Simulation summary

sphalerite-type CuF
functional: DFT (r2SCAN)
cell volume: 109.6 Å³
number of formula units Z: 4

Cs₂FeCr(CN)₆ (Fm3̄m)
functional: DFT (r2SCAN)
unit cell volume (64 atoms): 1041 Å³
volume per atom: 16.26 Å³

VNb2N3 (Cm)
functional: DFT (PBEsol)
unit cell volume: 119.4 Å³
number of atoms in the cell: 12

MgZn₅S₆ (R3)
functional: DFT (PBEsol)
cell volume (hexagonal axes): 712.3 Å³
number of atoms in the cell: 36

Fe₃Ni (Cmmm)
functional: vdW-DF-cx
unit cell volume (Z = 2): 88.48 Å³
volume per atom: 11.06 Å³

TaRuNiCu (Pmmm)
functional: r2SCAN+rVV10
unit cell volume (Z = 1): 52.21 Å³

Cr2MoZn12 (I4/m)
functional: DFT (PBEsol)
cell volume V (Z = 2): 420.9 Å³

Pb₄HgS₅ (I4̄m2)
functional: DFT (PBE)
conventional cell volume (Z = 2): 690.0 Å³
volume per atom: 34.50 Å³

jalpaite (Ag₃CuS₂)
functional: revPBE
unit cell volume: 994.6 Å³
number of atoms in the cell: 48

PtNi₅ (Pmmm)
functional: PET-OMat-S (machine-learned potential)
unit cell volume (Z = 1): 70.22 Å³

TiTaWAl5 (P4/mmm)
functional: DFT (PBEsol)
cell volume (8 atoms): 124.9 Å³

AgScO₂ (C2/m)
functional: MACE-MPA-0+D3(BJ) (machine-learned potential)
volume of the conventional unit cell: 111.4 Å³
number of formula units Z: 2

AsI₃ (R3̄)
functional: HSE06+D3
unit cell volume (hexagonal axes, Z = 6): 855.8 Å³
volume per atom: 35.66 Å³

BaHAt (P4/nmm)
functional: DFT (r2SCAN)
conventional cell volume (6 atoms): 186.0 Å³

Os2Si2TeSe (P21)
functional: DFT (PBEsol)
unit cell volume: 208.8 Å³
number of atoms in the cell: 12

Tc4Al3 (I4/mmm)
functional: DFT (r2SCAN)
cell volume (Z = 2): 195.3 Å³

Rb₂PbZnF₆ (Fm3̄m)
functional: DFT (r2SCAN)
unit-cell volume: 697.7 Å³
number of formula units Z: 4
volume per atom: 17.44 Å³

WS2 (P63/mmc)
functional: HSE06+D3
cell volume V: 100.5 Å³
number of atoms in the cell: 6

Ga₂PSb (P3m1)
functional: DFT (PBE)
unit cell volume (4 atoms): 101.0 Å³

PtNi (R-3m)
functional: PET-OMat-S (machine-learned potential)
cell volume V (hexagonal axes, 6 atoms): 80.77 Å³
volume per atom: 13.46 Å³

Ag₂PtSn (F4̄3m)
functional: DFT (PBEsol)
unit cell volume (Z = 4): 276.1 Å³
volume per atom: 17.25 Å³

CsNa2As (R-3m)
functional: mBEEF
unit cell volume (hexagonal axes, 12 atoms): 417.2 Å³
volume per atom: 34.77 Å³

Au₄Ag₄Ge (I4/mmm)
functional: r2SCAN+SOC
cell volume V: 311.8 Å³
number of atoms in the cell: 18

HfMn2P2 (I4/mmm)
functional: DFT (r2SCAN)
cell volume V (10 atoms): 128.9 Å³
volume per atom: 12.89 Å³